Computed values

* Mo3Si4 (I4/mmm), dilute Mg solute: DFT (r2SCAN) solution energy of Mg 0.89 eV, solution energy of Mg referenced to its chemical potential at saturation 0.92 eV, volume change per Mg solute atom 4.1 Å3